Simulation summary

| compound | symmetry | system | theory | remark | result | measured |
|---|---|---|---|---|---|---|
| Ti3YN4 | P6_3/mmc | fixed YHf3N4 cell | r²SCAN | - | electronic DOS in a window of about ±0.4 eV centered on the Fermi energy 0.466 states/eV per atom; Voigt–Reuss–Hill shear modulus 102.4 GPa; isotropic Young's modulus in the Voigt–Reuss–Hill (VRH) scheme 241.4 GPa; C11 266.1 GPa; C12 68.43 GPa; C13 36.42 GPa | - |
| Cs2CdAsH | P21/m | (100) surface, 14.5 Å film | N12-SX | - | calculated lowest direct bandgap 1.282 eV | - |
| AuK5Br4 | C2/m | - | GGA-PBEsol | - | minimum optical phonon frequency ω_min at the Γ point (imaginary modes negative) 34.05 cm⁻¹; direction-averaged optical dielectric constant 2.868; polarization-averaged long-wavelength refractive index 1.693 | - |
| Zn2Co | P-3m1 | - | RPA@PBEsol | doubtful: it includes the strain energy of another functional's geometry | heat of formation 0.04 eV/atom | - |
| SnHfO4 | C2/c | +1.5% isotropic strain within the (100) plane | r²SCAN | - | minimum optical phonon frequency ω_min at the Γ point (imaginary modes negative) 100.9 cm⁻¹; direction-averaged optical dielectric constant 4.552; polarization-averaged long-wavelength refractive index 2.133 | - |
| Fe9Si | R-3m | (11-26) facet | r²SCAN | - | workfunction 3.98 eV | - |
| TaMnBa2O6 | C2/c | - | r2SCAN+U | - | bulk modulus B0 148 GPa | - |
| WMn3O6 | R-3 | (11-20) facet, terminated by half a plane of Mn, with 2 O beneath | r2SCAN+U | - | surface energy σ 0.96 J m-2 | - |
| Li3GaB2O6 | P-1 | 600 K | r²SCAN | - | κL,a 3.6 W m-1 K-1; lattice thermal conductivity along [010] 2.0 W m-1 K-1; lattice thermal conductivity κl in the c direction 2.2 W m-1 K-1 | - |
| DyCuSi | P63/mmc | (10-10) surface, ending in 2 Dy over CuSi | r²SCAN | - | workfunction 2.72 eV | - |
| Al8CoZn3O16 | P-4m2 | - | r2SCAN+U | - | Bader volume averaged over Zn sites 10.1 Å³; Bader volume averaged over Co sites 10.6 Å³; Bader volume averaged over Al sites 3.2 Å³; Bader volume averaged over O sites 12.4 Å³ | - |
| KIrF6 | - | (11-20) film, about 8 Å thick (on the ordered crystal's own axes), with Cl for the outermost F | GGA-PBEsol | - | workfunction 6.68 eV | - |
| NdHo3S6 | P21/m | - | r²SCAN | - | elastic stiffness C44 39.8 GPa; elastic stiffness C55 37.9 GPa; elastic stiffness C66 26.5 GPa; elastic stiffness C15 0.1 GPa; elastic stiffness C25 -1.0 GPa; elastic stiffness C35 -9.5 GPa | - |
| MgHgP2O7 | P-1 | - | r2SCAN shifted to the HSE06 gap | - | RI at 589 nm (37° from the c axis) 1.73; refractive index at 589 nm in a direction 27° from the a axis 1.79; real part of the refractive index at 589 nm with the electric field 17° off the b axis 1.80 | - |
| NiFe2V | P4/mmm | at p = 2.5 GPa | GGA-PBEsol | doubtful | minimum optical phonon frequency ω_min at the Γ point (imaginary modes negative) 220.3 cm⁻¹ | - |
| Np2LiNa3N6 | C2/m | - | r²SCAN | - | DOS effective mass md* of the conduction band 4.1 m0; effective density of states at the conduction band edge at 300 K 2.1e+20 per cm³; energy offset of the second conduction band from the first 0.27 eV; hole effective mass mp* 2.1 m0; hole density-of-states effective mass 3.4 m0; 300 K effective density of valence-band states NV 1.6e+20 per cm³ | - |
| Y2SrS4 | Pnma | electrons | r2SCAN with spin–orbit coupling | - | Seebeck coefficient at 900 K and a carrier concentration of 1e+18 cm⁻³ -581 μV/K; Seebeck coefficient at 900 K and a carrier concentration of 1e+19 cm⁻³ -384 μV/K; Seebeck coefficient at 900 K and a carrier concentration of 1e+20 cm⁻³ -196 μV/K; Seebeck coefficient at 900 K and a carrier concentration of 1e+21 cm⁻³ -70 μV/K | - |
| Al2ZnS4 | I-4 | (100) facet | r2SCAN+rVV10 | - | surface energy σ 0.84 J m-2 | - |
| CoAc2LiO6 | I4/mmm | - | r2SCAN+U | - | heat of formation -2.59 eV/atom | - |
| CsCrTe2O8 | P-3 | - | r²SCAN | - | ΔE to next VB (same spin) 0.13 eV | - |
| AmNa5O6 | C2/m | - | HSE | - | calculated band gap 3.73 eV | - |
| BaZrO3 | R-3 | - | GGA-PBEsol | - | heat of formation -3.27 eV/atom | BaZrO3 (cubic, Pm-3m): formation enthalpy -1769 kJ/mol (298 K) |
| Y2ZrZn | P4mm | on the lattice of Sc2ZrZn | r²SCAN | - | mean nearest-neighbour distance 2.927 angstrom; mean radius of the first coordination shell around the yttrium site 3.259 angstrom | - |
| NiHg | Pm-3m | - | r²SCAN | - | heat of formation 0.23 eV/atom | - |